Compound  Space group  Theory  Result
monoclinic Ca2Ir2GaGe3 (calcium iridium gallium germanide)  No. 8  DFT-r2SCAN  electric field gradient V_zz at Ga 8.61 ×10²¹ V/m²; (V_xx − V_yy)/V_zz at the Ga site 0.03; Ga quadrupolar coupling magnitude 35.6 MHz; highest Ga NQR frequency 17.8 MHz
orthorhombic BaIrGa3 intermetallic  No. 74  DFT-r2SCAN  electric field gradient V_zz at Ba 5.02 ×10²¹ V/m²; (V_xx − V_yy)/V_zz at the Ba site 0.58; Ba quadrupolar coupling magnitude 28.6 MHz; highest Ba NQR frequency 15.1 MHz
monoclinic BiMgF5 (bismuth magnesium fluoride)  No. 14  DFT-r2SCAN  electric field gradient V_zz at Bi -19.8 ×10²¹ V/m²; (V_xx − V_yy)/V_zz at the Bi site 0.65; Bi quadrupolar coupling magnitude 202 MHz; highest Bi NQR frequency 32.6 MHz; electric field gradient V_zz at Mg 1.11 ×10²¹ V/m²; (V_xx − V_yy)/V_zz at the Mg site 0.55
orthorhombic cesium bromodiiodide (CsI2Br)  No. 62  r2SCAN+rVV10  electric field gradient V_zz at Cs -1.48 ×10²¹ V/m²; (V_xx − V_yy)/V_zz at the Cs site 0.42; Cs quadrupolar coupling magnitude 0.122 MHz; highest Cs NQR frequency 0.026 MHz; electric field gradient V_zz at Br 32.4 ×10²¹ V/m²; (V_xx − V_yy)/V_zz at the Br site 0.01
tetragonal Co4In intermetallic  No. 87  DFT-r2SCAN  electric field gradient V_zz at Co -2.04 ×10²¹ V/m²; (V_xx − V_yy)/V_zz at the Co site 0.85; Co quadrupolar coupling magnitude 20.7 MHz; highest Co NQR frequency 4.09 MHz; electric field gradient V_zz at In -0.13 ×10²¹ V/m²; (V_xx − V_yy)/V_zz at the In site 0.00
CuCoGaF6  P-31c  r2SCAN+U  electric field gradient V_zz at Cu 0.156 ×10²¹ V/m²; (V_xx − V_yy)/V_zz at the Cu site 0.00; Cu quadrupolar coupling magnitude 0.830 MHz; highest Cu NQR frequency 0.415 MHz; electric field gradient V_zz at Co 9.54 ×10²¹ V/m²; (V_xx − V_yy)/V_zz at the Co site 0.00
Cs3AuTe2  R-3c  r2SCAN+rVV10  electric field gradient V_zz at Cs 6.00 ×10²¹ V/m²; (V_xx − V_yy)/V_zz at the Cs site 0.48; Cs quadrupolar coupling magnitude 0.498 MHz; highest Cs NQR frequency 0.104 MHz; electric field gradient V_zz at Te 33.1 ×10²¹ V/m²; (V_xx − V_yy)/V_zz at the Te site 0.00
tetragonal Rh4Ir intermetallic  No. 87  DFT-r2SCAN  electric field gradient V_zz at Rh -0.16 ×10²¹ V/m²; (V_xx − V_yy)/V_zz at the Rh site 0.79
rhombohedral Ba2Pt6BSb  No. 166  DFT-r2SCAN  electric field gradient V_zz at Ba -2.76 ×10²¹ V/m²; (V_xx − V_yy)/V_zz at the Ba site 0.00; Ba quadrupolar coupling magnitude 15.8 MHz; highest Ba NQR frequency 7.88 MHz; (V_xx − V_yy)/V_zz at the B site 0.00
LaCo3SiB  P6/mmm  DFT-r2SCAN  electric field gradient V_zz at Co 1.11 ×10²¹ V/m²; (V_xx − V_yy)/V_zz at the Co site 0.47; Co quadrupolar coupling magnitude 11.3 MHz; highest Co NQR frequency 2.36 MHz; electric field gradient V_zz at Si -3.62 ×10²¹ V/m²; (V_xx − V_yy)/V_zz at the Si site 0.00
tetragonal Zr2Fe2Rh2GaAl  No. 115  DFT-r2SCAN  electric field gradient V_zz at Fe -6.28 ×10²¹ V/m²; (V_xx − V_yy)/V_zz at the Fe site 0.21; electric field gradient V_zz at Rh -1.17 ×10²¹ V/m²; (V_xx − V_yy)/V_zz at the Rh site 0.36; electric field gradient V_zz at Ga 1.06 ×10²¹ V/m²; (V_xx − V_yy)/V_zz at the Ga site 0.00
rhombohedral YPuAs2 (yttrium plutonium arsenide)  No. 166  DFT-r2SCAN  electric field gradient V_zz at Y -0.40 ×10²¹ V/m²; (V_xx − V_yy)/V_zz at the Y site 0.64; electric field gradient V_zz at As 0.60 ×10²¹ V/m²; (V_xx − V_yy)/V_zz at the As site 0.47; As quadrupolar coupling magnitude 4.49 MHz; highest As NQR frequency 2.32 MHz
rhombohedral Cs4TlCe3Se8 (cesium thallium cerium selenide)  No. 166  r2SCAN+rVV10  electric field gradient V_zz at Tl 2.39 ×10²¹ V/m²; (V_xx − V_yy)/V_zz at the Tl site 0.00
LaSb3S6  P21/m  r2SCAN+rVV10  electric field gradient V_zz at La -4.01 ×10²¹ V/m²; (V_xx − V_yy)/V_zz at the La site 0.43; La quadrupolar coupling magnitude 20.0 MHz; highest La NQR frequency 4.20 MHz
trigonal Ti3SnCN  No. 164  DFT-r2SCAN  electric field gradient V_zz at Sn -27.7 ×10²¹ V/m²; (V_xx − V_yy)/V_zz at the Sn site 0.00; electric field gradient V_zz at C 0.38 ×10²¹ V/m²; (V_xx − V_yy)/V_zz at the C site 0.00; electric field gradient V_zz at N -0.12 ×10²¹ V/m²; (V_xx − V_yy)/V_zz at the N site 0.00
CaNiIrGa2  I-4m2  DFT-r2SCAN  electric field gradient V_zz at Ca -2.38 ×10²¹ V/m²; (V_xx − V_yy)/V_zz at the Ca site 0.00; Ca quadrupolar coupling magnitude 2.35 MHz; highest Ca NQR frequency 0.503 MHz; (V_xx − V_yy)/V_zz at the Ni site 0.00